Computed values

We ran r2SCAN on Ca$_2$NiO$_3$PSc (P4/nmm, tetragonal) and found that its theoretical band gap E$_g$ is 0.00 eV.
We ran PBEsol on AsB$_4$Sb$_3$ (P$\bar{4}$3m, cubic) and found that its theoretical band gap E$_g$ is 0.72 eV.
When O$_8$PuSc$_2$Y (Cmmm, orthorhombic) is calculated with r2SCAN, the theoretical band gap E$_g$ is 1.66 eV.
We ran HSE06 on C$_{15}$H$_{15}$Hf (P6$_3$/m, hexagonal) and found that its theoretical band gap E$_g$ is 2.01 eV.
We ran HSE06 on Ca$_2$O$_4$Pt (P$\bar{6}$2m, hexagonal) and found that its theoretical band gap E$_g$ is 2.81 eV.
We ran MVS on O$_6$SbScZn$_2$ (R3, rhombohedral) and found that its theoretical band gap E$_g$ is 3.66 eV.
We ran HSE06 on rhombohedral double perovskite Ba$_2$BiO$_6$Sb and found that its theoretical band gap E$_g$ is 2.87 eV.
We ran HSE06 on PaPb$_2$Rb$_3$S$_6$ (C2/m, monoclinic) and found that its theoretical band gap E$_g$ is 2.68 eV.
We ran GW (G0W0@HSE06) on BrCl$_4$IRb$_2$S (I4mm, tetragonal) and found that its theoretical band gap E$_g$ is 3.31 eV.
We ran HSE06 on CaGa$_4$Pd$_2$Si$_2$Sr (C2, monoclinic) and found that its theoretical band gap E$_g$ is 0.00 eV.
We ran HSE06 on Li4MnRhO6 (C2) and found that its theoretical band gap E$_g$ is 1.70 eV.
We ran HSE06 on rock-salt SrSe (Fm-3m) and found that its theoretical band gap E$_g$ is 3.11 eV. When it is measured, the optical gap is 3.73 eV (NaCl type, 300 K, absorption edge).
When Sb$_3$Sr$_2$ (P2$_1$/c, monoclinic) is calculated with HSE06, the theoretical band gap E$_g$ is 0.46 eV.
When CrFeIr$_2$ (Pmmm, orthorhombic) is calculated with r2SCAN, the theoretical band gap E$_g$ is 0.00 eV.
We ran MS2 on AlNb$_2$Pt$_4$Ti (R$\bar{3}$m, rhombohedral) (in the TiNb$_2$Ru$_4$Al lattice) and found that its theoretical band gap E$_g$ is 0.00 eV.
When CaCr2(PO4)2 (P-1) is calculated with r2SCAN+U, the theoretical band gap E$_g$ is 2.04 eV.